Simulation summary

Calculations on tetragonal PdCoYSi2 [I-4m2, #119] with r²SCAN yield a Vzz at the Y nucleus of -1.05 ×10²¹ V/m², an electric field gradient asymmetry η at the yttrium nucleus of 0.03, a Vzz at the Co nucleus of -0.81 ×10²¹ V/m², an electric field gradient asymmetry η at the cobalt nucleus of 0.06, a modulus of the cobalt nuclear quadrupole coupling e²Qq/h of 8.27 MHz and a position of the highest-frequency peak in the cobalt NQR spectrum of 1.77 MHz.

With r²SCAN, we obtain for hexagonal In3AuPt2La3 [P-62m, #189] a Vzz at the La nucleus of -6.86 ×10²¹ V/m², a modulus of the lanthanum nuclear quadrupole coupling e²Qq/h of 34.2 MHz, a position of the highest-frequency peak in the lanthanum NQR spectrum of 7.31 MHz, a Vzz at the In nucleus of -6.91 ×10²¹ V/m² and an electric field gradient asymmetry η at the indium nucleus of 0.19.

With r2SCAN+rVV10, we obtain for tetragonal AlBa2 [I4/mmm, #139] a Vzz at the Ba nucleus of 4.30 ×10²¹ V/m², an electric field gradient asymmetry η at the barium nucleus of 0.04, a modulus of the barium nuclear quadrupole coupling e²Qq/h of 24.6 MHz, a position of the highest-frequency peak in the barium NQR spectrum of 12.3 MHz, a Vzz at the Al nucleus of -0.61 ×10²¹ V/m² and an electric field gradient asymmetry η at the aluminum nucleus of 0.10.

With r²SCAN, we obtain for tetragonal CdK5F8 [I-4, #82] a Vzz at the Cd nucleus of 4.84 ×10²¹ V/m² and an electric field gradient asymmetry η at the cadmium nucleus of 0.00.

With r²SCAN, we obtain for Nb8Sn2Ge [C2/m] a Vzz at the Sn nucleus of 1.73 ×10²¹ V/m², an electric field gradient asymmetry η at the tin nucleus of 0.40, a Vzz at the Ge nucleus of -5.43 ×10²¹ V/m², an electric field gradient asymmetry η at the germanium nucleus of 0.39, a modulus of the germanium nuclear quadrupole coupling e²Qq/h of 25.7 MHz and a position of the highest-frequency peak in the germanium NQR spectrum of 4.23 MHz.

With r²SCAN, we obtain for tetragonal Sn2CuPdBa [I-4m2, #119] a Vzz at the Sn nucleus of 12.5 ×10²¹ V/m² and an electric field gradient asymmetry η at the tin nucleus of 0.03.

With r2SCAN+rVV10, we obtain for rhombohedral Bi2Au3Rb3 [R-3m, #166] a Vzz at the Bi nucleus of 13.0 ×10²¹ V/m², an electric field gradient asymmetry η at the bismuth nucleus of 0.00, a modulus of the bismuth nuclear quadrupole coupling e²Qq/h of 133 MHz and a position of the highest-frequency peak in the bismuth NQR spectrum of 22.2 MHz.

With r2SCAN+rVV10, we obtain for trigonal MnFr2Te2S6 [P-3c1, #165] a Vzz at the Te nucleus of -39.5 ×10²¹ V/m², an electric field gradient asymmetry η at the tellurium nucleus of 0.00, a Vzz at the S nucleus of 20.9 ×10²¹ V/m², an electric field gradient asymmetry η at the sulfur nucleus of 0.12, a modulus of the sulfur nuclear quadrupole coupling e²Qq/h of 35.2 MHz and a position of the highest-frequency peak in the sulfur NQR spectrum of 17.6 MHz.

With r2SCAN+rVV10, we obtain for SBr4 [Ama2] a Vzz at the S nucleus of -15.3 ×10²¹ V/m², an electric field gradient asymmetry η at the sulfur nucleus of 0.06, a modulus of the sulfur nuclear quadrupole coupling e²Qq/h of 25.7 MHz and a position of the highest-frequency peak in the sulfur NQR spectrum of 12.9 MHz.

Calculations on C10H12ClF6N4OPPtS [P-1] with r2SCAN+rVV10 yield a Vzz at the P nucleus of -0.58 ×10²¹ V/m², an electric field gradient asymmetry η at the phosphorus nucleus of 0.57, a Vzz at the O nucleus of 15.0 ×10²¹ V/m², an electric field gradient asymmetry η at the oxygen nucleus of 0.02, a modulus of the oxygen nuclear quadrupole coupling e²Qq/h of 9.26 MHz and a position of the highest-frequency peak in the oxygen NQR spectrum of 2.78 MHz.

Calculations on monoclinic MnRb3O4 [C2, #5] with r2SCAN+U yield a Vzz at the Mn nucleus of -0.69 ×10²¹ V/m², an electric field gradient asymmetry η at the manganese nucleus of 0.25, a modulus of the manganese nuclear quadrupole coupling e²Qq/h of 5.47 MHz and a position of the highest-frequency peak in the manganese NQR spectrum of 1.62 MHz.

With r²SCAN, we obtain for tetragonal Sn2Pt4Ba [I4/mcm, #140] a Vzz at the Ba nucleus of 23.9 ×10²¹ V/m², an electric field gradient asymmetry η at the barium nucleus of 0.00, a modulus of the barium nuclear quadrupole coupling e²Qq/h of 136 MHz, a position of the highest-frequency peak in the barium NQR spectrum of 68.1 MHz, a Vzz at the Sn nucleus of 10.4 ×10²¹ V/m² and an electric field gradient asymmetry η at the tin nucleus of 0.89.